- Ga<sub>8</sub>SbAs<sub>7</sub> (space group Pmn2<sub>1</sub>): r²SCAN volume of the conventional unit cell 752.3 Å³, number of formula units Z 2, volume per atom 23.51 Å³
- RuFe<sub>3</sub> (space group P6<sub>3</sub>/mmc): r²SCAN volume of the conventional unit cell (Z = 2) 86.73 Å³, volume per atom 10.84 Å³